At the r2SCAN+rVV10 level, LuYAg2Se4 in R-3m shows a total magnetic moment of 0.00 μB/formula unit. At the r2SCAN meta-GGA level, tetragonal YSc$_{3}$Mg$_{4}$ in P4/mmm shows a total spin moment of 0.44 μB per formula unit. At the GGA-PBEsol level, tetragonal AgCo$_{4}$ in I4/m (remark: another spin order may be lower) shows a magnetic moment of 6.54 μB/formula unit. According to r2SCAN+rVV10, orthorhombic CsCu$_{2}$I$_{3}$ in Cmcm has a magnetic moment of 0.00 μB per formula unit. At the DFT-LDA level, Rh3Co in Pm-3m shows a total magnetic moment of 0.00 μB/formula unit. At the PBEsol+SOC level, Pt4Ni3Sn in I4/mmm shows a M$_{tot}$ per f.u. of 1.70 μB. At the r2SCAN+U level, layered lithium iron dioxide shows a total magnetic moment of 0.00 μB per formula unit. According to sX-LDA, TlCdCrI6 in P312 (remark: another spin order may be lower) has a magnetic moment per formula unit of 3.00 μB. According to r2SCAN meta-GGA, orthorhombic KPH$_{2}$ in Imm2 has a total magnetic moment of 0.00 μB per formula unit. At the r2SCAN+D4 level, triclinic VWS8 in P1 shows a magnetic moment of 0.00 μB/formula unit. According to r2SCAN meta-GGA, rhombohedral Ti$_{2}$NbIn$_{2}$N$_{2}$ in R3m has a total magnetic moment of 0.00 μB per formula unit. According to r2SCAN meta-GGA, Nd6ThSe8 in Fm-3m (remark: 4f moments left out) has a total spin moment of 0.00 μB/formula unit. According to r2SCAN+rVV10, tetragonal barium diselenide (BaSe$_{2}$) in I4/mcm has a net magnetic moment of 0.00 μB per formula unit. At the r2SCAN+U level, monoclinic Li$_{3}$Ag$_{4}$Fe$_{2}$Cr$_{3}$O$_{16}$ in Cm (remark: the magnetic order is undecided) shows a M$_{tot}$ per f.u. of 1.00 μB. At the r2SCAN+D4 level, As7P in R3m shows a total spin moment of 0.00 μB per formula unit. At the r2SCAN+rVV10 level, MgSiN2 in P41212 shows a magnetic moment of 0.00 μB/formula unit. According to PBEsol+SOC, CoPdCu in Imm2 (remark: another spin order may be lower) has a net magnetic moment of 2.10 μB/formula unit. According to r2SCAN meta-GGA, tetragonal Sc$_{3}$CoIn$_{2}$ in P4/mmm has a net moment per formula unit of 0.47 μB. At the GGA-PBEsol level, cubic cesium sodium iron chloride (remark: other calculations of this phase find no net moment) shows a total spin moment of 5.0 μB per formula unit. At the r2SCAN+U+rVV10 level, trigonal Cr$_{3}$SBr$_{7}$ in P3m1 shows a total spin moment of 9.00 μB/formula unit. At the GGA-PBEsol level, tetragonal Ti$_{3}$Co$_{5}$Al$_{2}$ in P4/mmm (remark: another spin order may be lower) shows a total magnetic moment of 2.03 μB per formula unit. According to HSEsol, Mg15CdTe8S8 in C2 has a total spin moment of 0.00 μB per formula unit. At the r2SCAN meta-GGA level, hexagonal Ca$_{5}$V$_{3}$O$_{13}$ in P6$_{3}$/m shows a magnetic moment of 0.00 μB/formula unit. According to r2SCAN meta-GGA, rhombohedral dysprosium sesquioxide (Dy$_{2}$O$_{3}$) in R$\bar{3}$c (remark: 4f moments left out) has a magnetic moment per formula unit of 0.00 μB. At the GGA-PBEsol level, orthorhombic Ca$_{2}$ReC$_{2}$ in Pnma shows a total spin moment of 0.00 μB/formula unit. According to r2SCAN+rVV10, PdBr2 in C2/c has a magnetic moment of 0.00 μB per formula unit. According to PBEsol+SOC, trigonal CaCo$_{2}$O$_{6}$ in P$\bar{3}$1m has a total magnetic moment of 4.00 μB/formula unit. According to r2SCAN+rVV10, rhombohedral SrAl$_{2}$As$_{2}$ in R$\bar{3}$m has a net magnetic moment of 0.00 μB per formula unit. According to r2SCAN+rVV10, monoclinic Ba$_{3}$Ge$_{2}$N$_{2}$ in P2$_{1}$/m has a net magnetic moment of 0.00 μB per formula unit. According to SOGGA, orthorhombic NbV$_{2}$Sn$_{6}$ in C222 (remark: another spin order may be lower) has a net moment of 1.62 μB/formula unit. According to r2SCAN+rVV10, trigonal CrTi$_{2}$SiC$_{4}$ in P3m1 (remark: another spin order may be lower) has a total spin moment per formula unit of 2.0 μB. According to r2SCAN meta-GGA, hexagonal LiPtSn in P6$_{3}$/mmc has a total magnetic moment of 0.00 μB per formula unit.